DFT results

crystal	space group	theory	result
Pb3STeSe	C2/m	DFT-PBEsol	cell volume V 697.1 Å³; number of atoms in the cell 24
Ti3GaB4	Pmmm	PET-OMAD-S (machine-learned potential)	conventional cell volume (8 atoms) 79.93 Å³